r²SCAN+rVV10 predicts that LaRhBi2 in I4/mmm has a distance to the convex hull of 31 meV/atom, a crystal binding energy relative to isolated atoms of 4.51 eV atom⁻¹, a N(EF) of 0.65 per eV per atom, a band value of the electronic specific heat coefficient of 6.12 mJ/(mol K²), a density of 10.32 g/cm³ and a formation enthalpy with spin-orbit coupling of -0.700 eV atom⁻¹.
r2SCAN predicts that Ni3Zn2In in #123 has a distance to the convex hull of 64 meV/atom, a crystal binding energy relative to isolated atoms of 3.40 eV atom⁻¹, a N(EF) of 0.55 per eV per atom, a band value of the electronic specific heat coefficient of 7.74 mJ/(mol K²) and a density of 9.15 g/cm³.